Computed values

Tm4Ba3O9 (R32) was studied in DFT-r2SCAN, where its unit cell volume (hexagonal axes, Z = 3) equals 783.4 Å³. CoMn3 (Pmmm) was studied in MEAM (force field), where its unit cell volume (Z = 1) equals 47.73 Å³.